Calculated properties

- glassy silicon aluminum oxynitride (Si0.64Al0.36O0.693N0.751): r2SCAN+rVV10 (remark: a learned potential made the glass) vibrational entropy at 300 K 1.41 k_B per atom, ZPE 103 meV/atom
- YZn5 [P6/mmm]: r²SCAN energy above the convex hull 65 meV/atom, E_coh per atom 2.19 eV/atom, DOS at the Fermi level 0.38 per eV per atom, unrenormalized Sommerfeld coefficient γ0 5.34 mJ/(mol K²), density 6.72 g/cm^3
- ZrCoBC [P4/nmm]: r²SCAN energy above the convex hull 17 meV/atom, E_coh per atom 6.69 eV/atom, DOS at the Fermi level 0.23 per eV per atom, unrenormalized Sommerfeld coefficient γ0 2.20 mJ/(mol K²), density 6.81 g/cm^3
- MgGeO3 [R3c]: r2SCAN, harmonic, at constant volume harmonic vibrational heat capacity at 298 K calculated with r2SCAN 88.5 J/(mol K)
- Ba2Pt4AgSn3 [P-4m2]: r²SCAN energy above the convex hull 38 meV/atom, E_coh per atom 4.69 eV/atom, DOS at the Fermi level 0.49 per eV per atom, unrenormalized Sommerfeld coefficient γ0 11.5 mJ/(mol K²), density 10.52 g/cm^3, DFT+SOC formation energy -0.709 eV/atom
- BaLa2PtO5 [P4/mbm]: r²SCAN isochoric heat capacity CV at T = 50 K 54.0 J/(mol K), isochoric heat capacity CV at T = 100 K 110.7 J/(mol K), isochoric heat capacity CV at T = 200 K 167.4 J/(mol K), isochoric heat capacity CV at T = 298 K 191.7 J/(mol K), isochoric heat capacity CV at T = 600 K 215.1 J/(mol K), isochoric heat capacity CV at T = 1000 K 220.5 J/(mol K)
- Ag4OF2 [I4/mmm]: r²SCAN energy above the convex hull 86 meV/atom, E_coh per atom 2.95 eV/atom, DOS at the Fermi level 0.10 per eV per atom, unrenormalized Sommerfeld coefficient γ0 1.61 mJ/(mol K²), density 7.12 g/cm^3
- Ag2CuAsO4 [P1]: a learned potential, harmonic, on a structure that the potential relaxed and DFT didn't edge ratio ν_high/ν_low of the lowest-lying vibrational band gap predicted by an ML potential (1 for a gapless spectrum) 1.08, EZP (ML potential) 56.6 meV/atom, vibrational entropy at 298 K from a machine-learning potential 229.6 J/(mol K)
- Lu2Ni2GaGe3 [Amm2]: r2SCAN, harmonic, at constant volume harmonic vibrational heat capacity at 298 K calculated with r2SCAN 188.8 J/(mol K)
- Y4MgIr [F-43m]: r²SCAN energy above the convex hull 1 meV/atom, E_coh per atom 4.66 eV/atom, DOS at the Fermi level 1.02 per eV per atom, unrenormalized Sommerfeld coefficient γ0 14.34 mJ/(mol K²), density 5.79 g/cm^3, DFT+SOC formation energy -0.439 eV/atom
- MnFe3Co [Imm2], (110) slab, 6.0 Å film: PBEsol+DMFT electronic specific heat coefficient Cel/T 59.10 mJ/(mol K²)
- MnCu3Au2 [Fddd]: r²SCAN energy above the convex hull 45 meV/atom, E_coh per atom 3.73 eV/atom, DOS at the Fermi level 0.31 per eV per atom, unrenormalized Sommerfeld coefficient γ0 4.44 mJ/(mol K²), density 12.51 g/cm^3, DFT+SOC formation energy -0.120 eV/atom